DFT results

r2SCAN meta-GGA gives a neutral v_{Cu} center in BaCuF6 (#166) (copper chemical potential at its upper limit) (remark: Another defect let the crystal relax to a form that is 7 meV per atom lower, so the crystal may be unstable, though in a metal so small a gain may come from the sampling of k-points) an E_f of 10.2 eV.
MACE-MPA-0 (machine-learned potential) predicts that a neutral v_{Pt} center (site 2 of 3) in TaRh6Pt5 (#65) (36-atom host supercell, chemical potentials taken from the elemental phases) has an E_f of 2.0 eV.
DFT (PBEsol) predicts that a neutral Va_{Ta} center (next to 6 Ge, 7 Ta and 1 V) in Ta9VGe6 (#38) (32-atom host supercell, chemical potentials taken from the elemental phases) has an E_f of 0.9 eV.
vdW-DF predicts that a neutral Ga-on-Al antisite (site 5 of 5) in GaAl7N8 (Amm2) (64-atom cell, from the pure elements) (remark: doubtful: it includes the strain energy of another functional's geometry) has an E_f of 3.0 eV.
r2SCAN meta-GGA gives a neutral v_{Rh} center in zinc rhodate (#227) (rhodium chemical potential at its upper limit) an E_f of 2.0 eV.
LAK predicts that a neutral Li interstitial in Pb8S3SeTe4 (R-3m) (32-atom cell, from the pure elements) (remark: doubtful: it includes the strain energy of another functional's geometry) has an E_f of 0.2 eV.
r2SCAN meta-GGA gives a neutral v_{Ag} center in AgCuHgSnS4 (#82) (silver chemical potential at its upper limit) an E_f of 0.7 eV.
r2SCAN meta-GGA predicts that a neutral v_{Ni} center (site 2 of 3) in IrNi5 (#12) (36-atom supercell, Ir-rich conditions) has an E_f of 1.5 eV.
r2SCAN+rVV10 gives a neutral Bi vacancy in BiSiTe3 (P-31m) (Bi-rich) an E_f of 2.3 eV.
r2SCAN+D4 predicts that a neutral As_{In} center in InGa2As3 (#25) (24-atom host supercell, chemical potentials taken from the elemental phases) (remark: doubtful: it includes the strain energy of another functional's geometry) has an E_f of 2.1 eV.
r2SCAN+rVV10 predicts that a neutral v_{N} center in C4H8N2O3 (#14) (Wyckoff 4e, x = 0.12, y = 0.59, z = 0.34, nitrogen-rich growth conditions) has an E_f of 2.8 eV.
rVV10 predicts that a neutral Br vacancy (site 2 of 2) in PtBr2I2 (P-1) (30-atom cell, from the pure elements) has an E_f of 1.3 eV.
r2SCAN meta-GGA predicts that a neutral v_{O} center in delafossite silver indium oxide (#166) (oxygen chemical potential at its upper limit) has an E_f of 3.5 eV.
HSE06 hybrid DFT predicts that a neutral Sb_{Pd} center (site 2 of 2) in Pd6InSb (#187) (24-atom host supercell, chemical potentials taken from the elemental phases) (remark: doubtful: it includes the strain energy of another functional's geometry) has an E_f of 0.4 eV.
r2SCAN meta-GGA predicts that a neutral Pt vacancy in PaPt8 (I4/mmm) (Pt-rich) has an E_f of 0.7 eV.
rSCAN gives a neutral v_{Yb} center in cubic Laves phase YbIr2 (24-atom supercell, Yb-rich conditions) (remark: doubtful: it includes the strain energy of another functional's geometry) an E_f of 4.7 eV.
DFT-LDA predicts that a neutral v_{S} center in HfZrTaS6 (#149) (27-atom host supercell, chemical potentials taken from the elemental phases) (remark: doubtful: it includes the strain energy of another functional's geometry) has an E_f of 3.5 eV.
DFT (PBEsol) gives a neutral Mg_{Cd} center (site 2 of 2) in Mg3Cd3Zn2O8 (#38) (32-atom host supercell, chemical potentials taken from the elemental phases) an E_f of -3.2 eV.
MACE-MPA-0 (machine-learned potential) gives a neutral v_{Al} center in Ca6Al2O (#12) (36-atom host supercell, chemical potentials taken from the elemental phases) an E_f of 1.2 eV.
HSE06 hybrid DFT gives a neutral Ca_{Mg} center in CaMg3Bi3 (#148) (28-atom host supercell, chemical potentials taken from the elemental phases) (remark: doubtful: it includes the strain energy of another functional's geometry) an E_f of -0.3 eV.
r2SCAN+D3(BJ) predicts that a neutral Ge_{i} center in WGeAs (#12) (36-atom host supercell, chemical potentials taken from the elemental phases) has an E_f of 4.3 eV.
PET-OMat-S (machine-learned potential) predicts that a neutral W-on-S antisite (site 1 of 5) in WMo2S5Te (P3m1) (63-atom cell, from the pure elements) (remark: doubtful: it includes the strain energy of another functional's geometry) has an E_f of 5.6 eV.
DFT (PBEsol) gives a neutral Cu_{i} center in In4Al4As3Sb5 (#8) (32-atom host supercell, chemical potentials taken from the elemental phases) an E_f of 1.4 eV.
MS1 predicts that a neutral v_{Al} center in TaCoAl2 (#123) (32-atom host supercell, chemical potentials taken from the elemental phases) (remark: doubtful: it includes the strain energy of another functional's geometry) has an E_f of 3.2 eV.